DFT results

r2SCAN run on Cu2MgO4 (I41/a), (211) surface, ending in Cu over O, from the bulk band edges finished: surface ionization energy = 6.78 eV
HSE06 run on Ca₂LaO₆Ru (Pc), (101̄) surface, terminated by O over O, O and CaLaRu, from the bulk band edges finished: surface ionization energy = 6.09 eV
HSE06 run on Ag₂BaSe₂SiTe₂ (C2), (100) surface, d_slab = 3.7 Å finished: surface ionization energy = 5.81 eV
r²SCAN+U+rVV10 run on Cs3CoBr5 (I4/mcm), (100) surface, ending in Cs over 2 Br, from the bulk band edges finished: surface ionization energy = 5.88 eV
r2SCAN run on HoBi(AsO4)2 (I-4m2), (100) surface (remark: 4f levels left out) finished: surface ionization energy = 7.40 eV
r²SCAN+rVV10 run on trigonal As₂Mg₃, (101̄1) surface finished: surface ionization energy = 3.98 eV
r²SCAN+U run on Fe₁₁O₁₂ (P1̄), (010) surface, terminated by O over Fe₄O₃, from the bulk band edges finished: surface ionization energy = 4.32 eV
r2SCAN run on IrSeSi (P2₁/c), (010) surface, terminated by Si over Se, from the bulk band edges finished: surface ionization energy = 5.81 eV
r²SCAN+U run on MgV2O4 (I41/a), (110) surface, ending in half a plane of Mg over V2O4, pattern: 2 of 2 that end so, from the bulk band edges finished: surface ionization energy = 4.22 eV
LDA run on Ga₅InS₄Se₂ (Cm), isolated sheet, layer count 1 (remark: doubtful) finished: surface ionization energy = 6.31 eV
r²SCAN+rVV10 run on S₄SiSn₂ (P2₁/c), (110) surface, terminated by Sn over S, from the bulk band edges finished: surface ionization energy = 5.54 eV
r²SCAN+rVV10 run on wurtzite-derived Mg₂N₃Sb (Cmc2₁), (100) surface finished: surface ionization energy = 5.07 eV